{"compound": "Ba7In4HfTa4O24", "space_group": "R3m, No. 160", "method": "DFT (r2SCAN)", "conventional cell volume (hexagonal axes) [Å³]": 1706, "number of atoms in the cell": 120}
{"compound": "Ba2BiInSe5", "space_group": "Cmc21, No. 36", "method": "r²SCAN+rVV10", "conventional cell volume (36 atoms) [Å³]": 1093}
{"compound": "WCo2Al3", "space_group": "P4/mmm, No. 123", "method": "DFT (PBEsol)", "conventional cell volume (6 atoms) [Å³]": 75.32, "volume per atom [Å³]": 12.55}
{"compound": "Ta2VFe", "space_group": "P4/mmm", "method": "WC", "conventional cell volume [Å³]": 58.50, "number of formula units Z": 1, "volume per atom [Å³]": 14.62}
{"compound": "CdZnO2", "space_group": "R3m, No. 160", "method": "DFT (PBEsol)", "conventional cell volume (hexagonal axes) [Å³]": 165.4, "number of formula units Z": 3}
{"compound": "HfWSn", "space_group": "I4/mmm, No. 139", "method": "hybrid DFT (HSE06)", "conventional cell volume (Z = 4) [Å³]": 241.0}
{"compound": "Li2PbGeSe2S2", "space_group": "Fmm2, No. 42", "method": "PET-OMat-S (machine-learned potential)", "conventional cell volume [Å³]": 732.1, "number of formula units Z": 4}
{"compound": "Ti2Fe3Co8Si3", "space_group": "P4/mmm, No. 123", "method": "DFT (r2SCAN)", "conventional cell volume (16 atoms) [Å³]": 183.7}